Q: What does mBEEF give for H<sub>i</sub><sup>×</sup> in LuCr<sub>4</sub>Al<sub>8</sub> (I4/mmm, no. 139) (26-atom supercell, referenced to the pure elements) (remark: doubtful: it includes the strain energy of another functional's geometry)?
A: The formation enthalpy is -0.21 eV.

Q: What does r²SCAN give for HoBe<sub>13</sub> (Fm-3c, no. 226)?
A: The ε″ (interband, 0.5 eV) is 56, the ε″ (interband, 0.75 eV) is 19, the ε″ (interband, 1 eV) is 14, the ε″ (interband, 1.25 eV) is 14, the ε″ (interband, 1.5 eV) is 14 and the ε″ (interband, 2 eV) is 17.

Q: What does r²SCAN give for Ba2Zn3SnGe4 (P-4m2)?
A: The elastic constant C<sub>11</sub> is 78.1 GPa, the elastic constant C<sub>12</sub> is 60.5 GPa, the elastic constant C<sub>13</sub> is 31.2 GPa, the elastic constant C<sub>33</sub> is 98.4 GPa, the elastic constant C<sub>44</sub> is 42.8 GPa and the elastic constant C<sub>66</sub> is 28.5 GPa.

Q: What does r²SCAN+rVV10 shifted to the HSE06 gap give for C<sub>13</sub>H<sub>12</sub>O<sub>2</sub>S<sub>2</sub> (P2<sub>1</sub>, no. 4)?
A: The direct-transition absorption onset at α = 1 × 10⁴ cm⁻¹ is 3.58 eV, the theoretical E<sub>onset</sub> − E<sub>g</sub> is 0.00 eV, the direct-transition absorption onset at α = 10 × 10⁴ cm⁻¹ is 3.58 eV, the direct-transition absorption coefficient α(589 nm) is 0.00 per μm and the theoretical maximum power conversion efficiency of a 0.5 μm thick solar cell from direct absorption is 1.0 %.

Q: What does HSE give for BeCdSn<sub>2</sub>P<sub>4</sub> (I-4, no. 82)?
A: The theoretical minimum direct band gap is 1.62 eV.

Q: What does rev-vdW-DF2 give for Ba<sub>2</sub>CaSbBr<sub>2</sub>Cl (P4/mmm, no. 123)?
A: The formation energy from the elements is -1.93 eV/atom.

Task: estimate the r²SCAN result for ScCu<sub>2</sub>GaO<sub>4</sub> (P-3m1, no. 164) (remark: without LO-TO splitting).
Answer: highest-frequency Γ mode without LO–TO splitting 756 cm⁻¹

Q: What does r²SCAN+U give for Ba<sub>3</sub>Cr<sub>2</sub>NpO<sub>9</sub> (P-3m1, no. 164)?
A: The energy above hull (E<sub>hull</sub>) is 0.0 meV atom⁻¹ and the density ρ is 7.30 g/cm³.